Simulation summary

InMg<sub>2</sub>N<sub>4</sub>Sb in Pmn2<sub>1</sub>, #31 / r2SCAN meta-GGA / highest lattice vibrational frequency 736 cm^-1 / frequency of the highest longitudinal optical (LO) mode at the Γ point 736 cm^-1 / ⟨ω<sub>ph</sub>⟩ 390 cm^-1 / Debye temperature θ<sub>D</sub> from the average phonon frequency 749 K / widest gap in the phonon density of states 83 cm^-1 / vibrational zero-point energy 72.6 meV per atom
SiP2O7 in P-1 / r2SCAN meta-GGA / crystallographic density D<sub>x</sub> 3.30 g/cm^3 / energy relative to competing phases 53 meV per atom / E<sub>coh</sub> per atom 5.59 eV atom⁻¹ [lab value: SiP2O7 (AIII, monoclinic, P21/c): density = 3.046 g/cm³ (single crystal, X-ray density, X-ray diffraction)]
S<sub>4</sub>SnTe in P2/m, #10, two-dimensional (2D) nanosheet, 1 monolayer / rVV10 / cleavage energy 0.36 J/m2
AsGe<sub>5</sub>Te<sub>4</sub> in I4/mmm, #139 / r²SCAN+rVV10, for the best-conducting or the mean polarisation (remark: above a zero of ε1 at 0.72 eV that is too damped to count) / ħω_p of the lowest plasmon (most conductive polarisation or polarisation average) 5.69 eV
Se<sub>3</sub>Sn<sub>4</sub>Te in Pm, #6, (100) facet, top layer Sn, then 2 Se, Sn and Sn / r²SCAN+rVV10 / work function φ 3.98 eV
Ag3Au4Sn2 in P-1 / r2SCAN meta-GGA / average net Bader charge per Ag atom 0.15 e / average net Bader charge per Au atom -0.45 e / average net Bader charge per Sn atom 0.67 e
F<sub>8</sub>Ge<sub>2</sub>Sn in C2/m, #12 / r²SCAN+rVV10 / hole effective mass along b 1.4 m0 / valence-band hole effective mass at an angle of 6° to c 3.2 m0 / hole effective mass at 6° from the a* axis 9.4 m0
C<sub>15</sub>H<sub>9</sub>BrMnN<sub>3</sub>O<sub>3</sub> in P-1, #2 / r²SCAN+rVV10 / magnitude of C<sub>Q</sub>(Br) 197 MHz / position of the highest-frequency peak in the bromine NQR spectrum 98.7 MHz
Ag<sub>2</sub>O<sub>6</sub>TeZn<sub>2</sub> in C2/m, #12 / r²SCAN + SOC (remark: The undoped crystal's own electrons and holes change the coefficient by 10 μV/K or more up to 10¹⁸ per cm³ at 900 K, and the second set's often at heavier doping and lower temperature too. Those values hang on the gap, and on giving electrons and holes the same relaxation time. r2SCAN usually makes a gap too narrow. HSE06 gives these bands a gap of 2.12 eV) / S (undoped, highest-σ direction, 600 K) -693 μV/K / S (undoped, highest-σ direction, 900 K) -510 μV/K / Seebeck coefficient S of the undoped material at 600 K along the axis of second-highest conductivity -519 μV/K / Seebeck coefficient S of the undoped material at 900 K along the axis of second-highest conductivity -356 μV/K / intrinsic thermopower along the third most conductive direction at 600 K -518 μV/K / intrinsic thermopower along the third most conductive direction at 900 K -346 μV/K
Al<sub>3</sub>As<sub>4</sub>In<sub>3</sub>N<sub>2</sub> in P3m1, #156, neutral aluminum monovacancy (site 1 of 3), supercell size: 36 atoms, reference: pure elements / HSE06 hybrid DFT (remark: doubtful: it includes the strain energy of another functional's geometry) / E<sub>f</sub> 4.25 eV
AuCTiZr<sub>2</sub> in P4/mmm, #123 / r2SCAN meta-GGA / interband ε<sub>2</sub> at 0.5 eV 19 / interband ε<sub>2</sub> at 0.75 eV 16 / interband ε<sub>2</sub> at 1 eV 19 / interband ε<sub>2</sub> at 1.25 eV 20 / interband ε<sub>2</sub> at 1.5 eV 22 / interband ε<sub>2</sub> at 2 eV 18
FeMn<sub>2</sub>Ru in F-43m, #216 / r2SCAN meta-GGA / crystallographic density D<sub>x</sub> 8.14 g/cm^3
stannite BeCu<sub>2</sub>S<sub>4</sub>Sn, aluminum on the beryllium site / HSE06 hybrid DFT (remark: further charges may be stable) / (+1/0) donor level above the valence band 1.13 eV / (+1/0) donor level below the conduction band 0.03 eV
TaB<sub>2</sub>(10-12) (P6/mmm)/Ti<sub>4</sub>O<sub>5</sub>(100) (I4/m) interface / r²SCAN+rVV10 / ideal work of separation 3.40 J/m2 / shortest interatomic distance across the interface 2.15 angstrom / ΔΦ (TaB<sub>2</sub> relative to Ti<sub>4</sub>O<sub>5</sub>) 2.11 eV
Ge<sub>3</sub>NiSr<sub>2</sub> in Pmm2, #25 / r2SCAN meta-GGA / avg. Bader vol. (Sr) 19.8 Å3 / avg. Bader vol. (Ni) 20.7 Å3 / avg. Bader vol. (Ge) 27.1 Å3
CaNi<sub>2</sub>P<sub>2</sub> in I4/mmm, #139 / DFT (PBEsol) / enthalpy of formation -0.95 eV atom⁻¹
BaO<sub>8</sub>ScV<sub>2</sub> in P-3m1, #164 / HSE06 hybrid DFT / calculated band-gap energy 0.00 eV
sinoite (N<sub>2</sub>OSi<sub>2</sub>) / HSE06 hybrid DFT / magnetic moment per atom 0.00 μB/atom
Ag<sub>5</sub>F<sub>8</sub>La in I-4m2, #119 / r2SCAN meta-GGA / d<sub>NN</sub>(Ag–F) 2.35 angstrom / d<sub>NN</sub>(La–F) 2.38 angstrom
Al<sub>2</sub>Pd<sub>3</sub>Y in P6<sub>3</sub>/mmc, #194 / r2SCAN meta-GGA / CIELAB lightness 73 / CIELAB a* (+ red, − green) 2 / b* 5 / CIE 1976 a,b chroma 5
BBi<sub>2</sub>Pd<sub>6</sub> in Fm-3m, #225 / PET-OMat-S (machine-learned potential) / polycrystalline longitudinal sound velocity 3.457 km s⁻¹ / polycrystalline transverse sound velocity 1.189 km s⁻¹ / Debye temperature (elastic) 156.6 K
Ba<sub>4</sub>NbO<sub>12</sub>Pd<sub>3</sub> in R-3m, #166 / r2SCAN meta-GGA / V<sub>zz</sub>(Nb) 1.72 ×10²¹ V/m² / asymmetry parameter of the electric field gradient at Nb 0.00 / magnitude of C<sub>Q</sub>(Nb) 13.3 MHz / position of the highest-frequency peak in the niobium NQR spectrum 2.22 MHz
Cu<sub>2</sub>GaO<sub>7</sub>Sr<sub>2</sub>Y in Ima2, #46 / r²SCAN shifted to the HSE06 gap / refractive index n<sub>a</sub> at 589 nm 1.93 / refractive index along the b axis at 589 nm 2.37 / c-axis refractive index at 589 nm 2.35
S in place of Si at the interface of NiSi2(001) on Si(001), 1.69×10¹⁴ per cm² / HSE06 hybrid DFT (remark: a lone dopant may differ; an idealized interface; the same calculation in r2SCAN failed its lab check) / site energy w.r.t. the main interface site (substitutional, bulk-like Si) 0.83 eV / energy for Si-site substitution in the third atomic layer of Si with respect to the main interfacial site 0.37 eV / energy change on moving from the main interface site to an interstitial site in the interface -0.06 eV / energy difference ΔE (Si site in the 2nd NiSi<sub>2</sub> atomic plane minus main interfacial site) 0.00 eV / E<sub>rel</sub> (Si site, NiSi<sub>2</sub> interior, main interface site = 0) 0.69 eV
Hf(0001) (P6<sub>3</sub>/mmc)/Li<sub>3</sub>Sb(111) (Fm-3m) interface / r²SCAN+rVV10 (remark: this method failed a lab check: work of separation) / ideal work of separation 1.41 J/m2
MgS2O6F2 in P-3 / r²SCAN+rVV10 shifted to the HSE06 gap / refractive index at 589 nm (E ⊥ c) 1.53 / c-axis refractive index at 589 nm 1.47
TiRhIr in P63/mmc / r2SCAN meta-GGA / real part of the relative permittivity at 633 nm 21 / imaginary permittivity ε″ at 633 nm 39
P-4m2 InGaP2(112) [zincblende (110)] on P21/c SrNb2O6(010) / r²SCAN+rVV10 / ideal work of separation 0.56 J/m2 / shortest interatomic distance across the interface 2.01 angstrom / interface dipole (ID) 1.04 eV
CaFeCuC in P4/nmm / r2SCAN meta-GGA / wavelength of the dip in R(λ) 550 nm / reflectivity at the dip wavelength 44 %
BaCaOSnSr in Pmmm, #47, SL with (m, n) = (3, 3) / DFT-LDA / calculated band-gap energy 0.00 eV
AlCaMgY in F-43m, #216 / r2SCAN meta-GGA / elastic shear modulus 31.8 GPa / Young modulus 77.1 GPa / Poisson ratio 0.21 / crystallographic density D<sub>x</sub> 2.86 g/cm^3 / bulk modulus of elasticity 45.1 GPa / universal anisotropy factor A<sub>U</sub> 1.6
Cu<sub>2</sub>La<sub>3</sub>Ni<sub>4</sub> in C2/m, #12 / r2SCAN meta-GGA / V<sub>zz</sub>(Cu) 5.42 ×10²¹ V/m² / asymmetry parameter of the electric field gradient at Cu 0.09 / magnitude of C<sub>Q</sub>(Cu) 28.8 MHz / position of the highest-frequency peak in the copper NQR spectrum 14.4 MHz